First-principles data

| compound | symmetry | system | theory | remark | result |
|---|---|---|---|---|---|
| NaNbS2 | P63/mmc | - | PBE | - | ρ_calc 4.14 g/cm^3; ΔE vs. competing phases 7 meV/atom; cohesive energy 4.79 eV per atom |
| Na4BaO3 | Imm2 | - | HSE06 | - | calculated electronic band gap 3.06 eV |
| rock-salt LaP | Fm-3m | at 8 GPa | r2SCAN | doubtful | density of states N(E) averaged over approximately EF ± 0.2 eV 0.065 states/eV per atom |
| GaB2N2P | P3m1 | in the AlB2N2P lattice | PBEsol | - | average electron effective mass 0.40 mₑ |
| Rb3HfSbS2 | Cm | - | r2SCAN+rVV10 | - | ρ_calc 4.30 g/cm^3; cohesive energy 3.73 eV per atom |
| Cs3Rh6Bi2As4 | I4/mmm | - | r2SCAN | - | ρ_calc 7.44 g/cm^3; ΔE vs. competing phases 7 meV/atom; cohesive energy 3.98 eV per atom; electronic DOS g(EF) 0.30 per eV per atom |
| RbLi3S2 | C2/m | - | r2SCAN | - | formation enthalpy -1.41 eV per atom |
| NaLi2PH2 | Pmc21 | - | r2SCAN | - | cell volume per atom 13.1 Å³/atom |